First-principles data

Calculations on Mn3Co3Ge2P (P-62m) with DFT-PBEsol yield a smallest principal value of the phonon-limited resistivity tensor at 300 K of 37.67 μΩ cm, an average current spin polarisation with electron–phonon scattering alone of 75 %, a magnitude of the mean spin polarization P of the phonon-limited conductivity of 75 % and a largest phonon-limited transport spin polarisation along any direction of 89 %.
Calculations on Ba2NbO4 (P4/mmm) (spin-orbit: if heavy) with DFT-r2SCAN yield a smallest principal value of the phonon-limited resistivity tensor at 300 K of 16.55 μΩ cm, an electrical resistivity anisotropy ratio (max/min) of 100.30, a phonon-limited resistivity at 77 K from the Ziman formula (r2SCAN, including any spin-orbit correction) of 1.77 μΩ cm, a phonon-limited TCR at 300 K (r2SCAN, including any SOC correction) of 0.471 % per K, a Drude relaxation time at 300 K (r2SCAN, with any spin-orbit correction) of 22.6 fs and a ħω_p (r2SCAN, incl. any SOC correction) of 2.96 eV.
With DFT-PBEsol, we obtain for Fe₂NiPd (P4/mmm) a smallest principal value of the phonon-limited resistivity tensor at 300 K of 2.25 μΩ cm, an average current spin polarisation with electron–phonon scattering alone of 85 %, a magnitude of the mean spin polarization P of the phonon-limited conductivity of 85 % and a largest phonon-limited transport spin polarisation along any direction of 86 %.